Simulation summary

Within PBEsol, rhombohedral Bi6RuO12 (space group No. 148) is found to have a volume of the conventional unit cell (hexagonal axes, Z = 3) of 832.6 Å³.
orthorhombic In2RbCsBrCl5 (space group No. 44) was studied in PET-OMat-S+D3(BJ) (machine-learned potential), where its unit cell volume equals 678.0 Å³ and its number of formula units Z equals 2.
Within HSE06, tetragonal InBa2O4 (space group No. 139) is found to have a volume of the unit cell of 235.1 Å³ and a number of formula units Z of 2.
Within PBE+D3(BJ), monoclinic indium monosulfide (space group No. 12) is found to have a cell volume (8 atoms) of 182.9 Å³.
Li2Ca2Ta3O10 (space group I4/mmm) was studied in r2SCAN, where its conventional cell volume equals 408.0 Å³ and its number of formula units Z equals 2.
Rb2SrCd2Te4 (space group C2/m) was studied in r²SCAN+rVV10, where its unit cell volume (18 atoms) equals 668.5 Å³.
tetragonal AgPd5 (space group No. 123) was studied in EAM (force field), where its volume of the conventional unit cell equals 90.43 Å³ and its number of atoms in the cell equals 6.
Within HSE06, cubic NbScCa2O6 (space group No. 225) is found to have a unit cell volume of 509.8 Å³ and a number of formula units Z of 4.
tetragonal SnZr2Ag (space group No. 139) was studied in LDA, where its volume of the unit cell (8 atoms) equals 156.6 Å³ and its volume per atom equals 19.58 Å³.
Within r²SCAN0, orthorhombic AuLa (space group No. 62) is found to have a volume of the conventional unit cell of 222.1 Å³, a number of formula units Z of 4 and a volume per atom of 27.76 Å³.
NbSiC2 (space group P63mc) was studied in BEEF-vdW, where its unit cell volume equals 99.13 Å³ and its number of formula units Z equals 2.
tetragonal Ni3Rh5 (space group No. 119) was studied in r2SCAN (remark: doubtful), where its unit cell volume (16 atoms) equals 204.3 Å³.
Within HISS, tetragonal PdRhAs (space group No. 129) is found to have a unit cell volume of 91.15 Å³ and a number of formula units Z of 2.
monoclinic Pd6Pt2Nb (space group No. 12) was studied in r²SCAN+D3(BJ), where its volume of the conventional unit cell equals 268.4 Å³ and its number of formula units Z equals 2.
tetragonal Ni5Pt4Mn4 (space group No. 87) was studied in PET-OMat-S (machine-learned potential) (remark: not the ground state), where its unit-cell volume (26 atoms) equals 342.9 Å³ and its volume per atom equals 13.19 Å³.
IrPtCu2 (space group P4mm) was studied in PET-OMat-S (machine-learned potential), where its unit cell volume equals 54.14 Å³, its number of formula units Z equals 1 and its volume per atom equals 13.53 Å³.